| compound | space group | theory | result |
|---|---|---|---|
| SrB<sub>2</sub>SiS<sub>6</sub> | P1, triclinic | DSH | calculated E<sub>g</sub> 4.33 eV |
| CsMo<sub>3</sub>Te<sub>3</sub> (cesium molybdenum telluride) | P6<sub>3</sub>/m, hexagonal | r2SCAN+rVV10 | cesium 5p occupation number per atom 6.0; occupied Cs 5p band center relative to the Fermi level -9.72 eV; molybdenum 4d occupation number per atom 5.2; occupied Mo 4d band center relative to the Fermi level -3.16 eV; tellurium 5s occupation number per atom 1.8; occupied Te 5s band center relative to the Fermi level -12.06 eV |